Calculated properties

r2SCAN gives AgLaCdCa (space group #99) a (ρλ)_ab of 13.44 10⁻¹⁶ Ω m² and a bulk resistivity × MFP, c direction of 32.41 10⁻¹⁶ Ω m².
r2SCAN predicts that PdYAs (space group #187) has a (ρλ)_ab of 27.07 10⁻¹⁶ Ω m² and a bulk resistivity × MFP, c direction of 15.60 10⁻¹⁶ Ω m².